{"formula": "CsBF4 (cesium fluoroborate)", "sg": "Pnma, no. 62", "case": "O-for-F substitution, Wyckoff 4c, x = 0.12, y = 0.25, z = 0.56", "xc": "r²SCAN with HSE06 band edges", "charge-state transition level (+2/+1) under the CBM [eV]": 9.44, "charge-state transition level (+1/0) referenced to the VBM [eV]": 1.83, "charge-state transition level (+1/0) under the CBM [eV]": 8.21, "charge-state transition level (0/−1) referenced to the VBM [eV]": 5.26, "charge-state transition level (0/−1) under the CBM [eV]": 4.78}
{"formula": "ZrTiGe2O8", "sg": "I-4", "xc": "hybrid DFT (HSE06)", "computed E_g [eV]": 4.34}
{"formula": "Mg6In5Bi", "sg": "Cmmm, no. 65", "xc": "DFT (r2SCAN)", "average partial charge on magnesium by Bader partitioning [e]": 1.41, "average partial charge on indium by Bader partitioning [e]": -1.39, "average partial charge on bismuth by Bader partitioning [e]": -1.53}
{"formula": "AlRhO2", "sg": "P6_3/mmc, no. 194", "xc": "DFT (r2SCAN)", "magnetic moment on the rhodium atom [Bohr magnetons]": 0.27}